{"formula": "FeAlO2Cl2", "sg": "Pmm2", "xc": "HSE06", "largest unsigned sphere-projected magnetic moment among iron sites [μ_B]": 3.91, "largest unsigned sphere-projected magnetic moment among chlorine sites [μ_B]": 0.19, "largest unsigned sphere-projected magnetic moment among oxygen sites [μ_B]": 0.18}
{"formula": "germanium(IV) oxide", "sg": "C2, monoclinic", "xc": "HSE06", "computed lowest direct bandgap [eV]": 5.38, "computed electronic band gap Eg with SOC included [eV]": 5.38, "experiment": "GeO2 (rutile, P42/mnm): band gap 4.68 eV"}
{"formula": "Bi₂MgCaK₂", "sg": "P4̄m2, tetragonal", "xc": "r2SCAN+rVV10", "energy above the hull (EAH) [meV per atom]": 4, "atomization energy per atom [eV/atom]": 2.57, "mass density [g/cm3]": 4.28, "formation energy with SOC [eV/atom]": -0.727}
{"formula": "TlNaBr₄(211) surface", "sg": "P2₁2₁2₁, orthorhombic", "xc": "r2SCAN+rVV10", "specific surface energy [J/m2]": 0.19}
{"formula": "AgCa₂LiF₆", "sg": "R3, rhombohedral", "xc": "PBEsol0+SOC", "computed lowest direct band-gap energy E_dir [eV]": 5.837}
{"formula": "BeZn₂Se₃", "sg": "Cmc2₁, orthorhombic", "xc": "r2SCAN+rVV10", "atomic volume [Å3/atom]": 20.5}
{"formula": "Ta₂O₅ (111)–Ga (010) interface", "xc": "r2SCAN+rVV10 with HSE06 band edges", "n-SBH [eV]": 0.595}
{"formula": "UOCl₂", "sg": "Pbam, orthorhombic", "xc": "r2SCAN+U", "opposite-spin valence band edge below the VBM [eV]": 1.32, "energy separation between the spin-up and spin-down conduction band minima [eV]": 1.03}
{"formula": "amorphous Al-doped La₂O₃ (12 cation % Al)", "xc": "r2SCAN+rVV10", "remark": "a learned potential made the glass", "ρ [g/cm3]": 6.004, "modulus of elasticity in tension [GPa]": 84.4, "⟨CN_cation⟩": 6.20, "mean nearest-neighbour bond distance [angstrom]": 2.406, "formation energy E_f [eV/atom]": -3.62}
{"formula": "zinc blende ZnSe", "xc": "r2SCAN", "highest piezoelectric coupling k² for thickness-longitudinal vibration [%]": 0.0, "highest longitudinal piezoelectric charge constant [pC/N]": 0.1, "piezoelectric coefficient e33 along the direction of its maximum [C/m2]": 0.00, "maximum effective transverse piezoelectric coefficient e31,f [C/m2]": 0.00, "maximum piezoelectric voltage constant g33 [mV m/N]": 0.6, "maximum piezoelectric energy-harvesting FOM (e31,f)²/(ε_0ε_r) [GPa]": 0.0}
{"formula": "MgSb₂", "sg": "Pna2₁, orthorhombic", "xc": "MACE-MPA-0 (machine-learned potential)", "remark": "without LO-TO splitting", "highest Γ-point phonon frequency [cm⁻¹]": 274}
{"formula": "RhMn₃As₄", "sg": "P2/m, monoclinic", "xc": "r2SCAN", "atomic volume [Å3/atom]": 17.3}
{"formula": "Rb3TeF8", "sg": "I-42m", "xc": "r2SCAN shifted to the HSE06 gap", "computed onset energy in excess of the band gap Eg [eV]": 0.10, "direct absorption onset at α = 10 μm⁻¹ [eV]": 1.50, "absorption coefficient at 589 nm from direct transitions [per μm]": 0.00, "ideal solar cell efficiency η (thickness L = 0.5 μm, direct absorption) [%]": 8.5}
{"formula": "CoUP₂", "sg": "P4/nmm, tetragonal", "xc": "r2SCAN", "mass density [g/cm3]": 9.26}
{"formula": "scheelite-type calcium molybdenum oxide(101) surface", "xc": "r2SCAN", "specific surface energy [J/m2]": 0.67}
{"formula": "C₁₆H₁₆ClN₃O₄", "sg": "P1̄, triclinic", "xc": "r2SCAN+rVV10 shifted to the HSE06 gap", "principal refractive index at 589 nm (51° from a)": 1.67, "principal refractive index at 589 nm (50° from a)": 1.72, "principal refractive index at 589 nm (26° from b)": 1.84}
{"formula": "Ti₁₉CuN₂₀", "sg": "Imma, orthorhombic", "xc": "r2SCAN", "shear modulus μ [GPa]": 187, "modulus of elasticity in tension [GPa]": 462}
{"formula": "Ga₂MgSe₂S₂", "sg": "R3̄m, rhombohedral", "case": "sulfur monovacancy (V(S)), under the most favorable growth conditions for the defect", "xc": "r2SCAN+rVV10 with HSE06 band edges", "remark": "further charges may be stable", "formation energy ΔEf with the Fermi level at the center of the bandgap [eV]": 0.98}
{"formula": "MoSrKCl₆", "sg": "P3̄1c, trigonal", "xc": "r2SCAN+U+rVV10", "occupation n_3p per K atom": 6.0, "mean energy of the filled potassium 3p states measured from the valence band edge [eV]": -11.79, "occupation n_4d per Mo atom": 4.5, "mean energy of the filled molybdenum 4d states measured from the valence band edge [eV]": -2.43, "occupation n_3p per Cl atom": 5.6, "mean energy of the filled chlorine 3p states measured from the valence band edge [eV]": -2.05}
{"formula": "PdRhV₂", "sg": "P4/mmm, tetragonal", "xc": "r2SCAN", "Pd-site Vzz [×10²¹ V/m²]": 2.69, "palladium electric field gradient (EFG) asymmetry parameter": 0.00, "abs(CQ) for Pd [MHz]": 42.9, "highest ν_NQR(Pd) [MHz]": 12.9}
{"formula": "AlInMgSe₄", "sg": "I4̄, tetragonal", "xc": "PBEsol", "remark": "without LO-TO splitting", "highest Γ-point phonon frequency [cm⁻¹]": 363}
{"formula": "MoW₂Nb₈", "sg": "C2/m, monoclinic", "xc": "r2SCAN", "shear modulus μ [GPa]": 41.4, "modulus of elasticity in tension [GPa]": 116, "Poisson's ratio": 0.40, "mass density [g/cm3]": 10.5, "bulk modulus −V(∂P/∂V) [GPa]": 203, "elastic anisotropy index Aᵁ": 2.5}
{"formula": "amorphous Si85Ba15 oxynitride with 52% N", "xc": "r2SCAN+rVV10", "remark": "a learned potential made the glass", "isochoric specific heat capacity from harmonic phonons at 100 K [kJ/(kg K)]": 0.193, "isochoric specific heat capacity from harmonic phonons at 150 K [kJ/(kg K)]": 0.304, "isochoric specific heat capacity from harmonic phonons at 200 K [kJ/(kg K)]": 0.402, "isochoric specific heat capacity from harmonic phonons at 250 K [kJ/(kg K)]": 0.486, "isochoric specific heat capacity from harmonic phonons at 300 K [kJ/(kg K)]": 0.557, "isochoric specific heat capacity from harmonic phonons at 400 K [kJ/(kg K)]": 0.664}
{"formula": "Y2CoNi3Ga4", "sg": "P-4m2", "xc": "r2SCAN", "average Bader charge of Y [e]": 1.75, "average Bader charge of Co [e]": -0.46, "average Bader charge of Ni [e]": -0.76, "average Bader charge of Ga [e]": -0.19}
{"formula": "BiGdO₄", "sg": "C2/c, monoclinic", "case": "at a temperature of 300 K", "xc": "r2SCAN", "κL along a in a single 100 nm grain [W/m-K]": 3.9, "lattice thermal conductivity along the b axis within a single 100 nm grain [W/m-K]": 2.4, "intragranular κ_lat along the c axis (grain size 100 nm) [W/m-K]": 3.6}
{"formula": "BiGa₂Zn₂", "sg": "I4/mmm, tetragonal", "xc": "r2SCAN", "electronic DOS at the Fermi energy [per eV per atom]": 0.33}
{"formula": "AlSb", "sg": "F-43m", "case": "-2% uniaxial strain along [111]", "xc": "r2SCAN", "lowest optical-branch frequency at the BZ center (negative for an imaginary mode) [cm⁻¹]": 317.9, "isotropic average of the lattice thermal conductivity tensor at 300 K [W/m-K]": 58.67, "phonon thermal conductivity perpendicular to the c-axis at 300 K [W/m-K]": 59.15, "lattice thermal conductivity κL along c at 300 K [W/m-K]": 57.71, "average κL at 300 K (isotopically pure) [W/m-K]": 61.35, "experiment": "unstrained AlSb (F-43m): thermal conductivity 0.6 W/(cm K) (298 K, lattice part); unstrained AlSb (sphalerite, F-43m): thermal conductivity 60 W/(m K) (300 K); unstrained AlSb (zincblende, F-43m): thermal conductivity 0.56 W/(cm K), or 56 W/(m K) (polycrystal, 300 K, large grain)"}
{"formula": "Sr₂BaGe₃S₉", "sg": "P1̄, triclinic", "xc": "r2SCAN+rVV10", "energy above the hull (EAH) [meV per atom]": 0.0, "atomization energy per atom [eV/atom]": 4.38, "mass density [g/cm3]": 3.52}
{"formula": "RhBa₂Ge", "sg": "R3m, rhombohedral", "xc": "r2SCAN+rVV10", "minimum rhodium–germanium bond distance d_min [angstrom]": 2.52, "minimum barium–germanium bond distance d_min [angstrom]": 3.32, "minimum barium–rhodium bond distance d_min [angstrom]": 3.32}
{"formula": "CoMg4", "sg": "Pm-3m", "xc": "rVV10", "atomic volume [Å3/atom]": 22.4}
{"formula": "PdNa₄P₂S₈", "sg": "P1̄, triclinic", "xc": "r2SCAN", "ΔEf [eV/atom]": -0.88}
{"formula": "molybdenum mononitride", "sg": "P6₃/mmc, hexagonal", "case": "sodium substitutional on molybdenum (Na(Mo)) (site 1 of 2), 6.25% Na doping", "xc": "MS-B86bl", "density of states N(E) averaged over approximately EF ± 0.4 eV [states/eV per atom]": 0.357}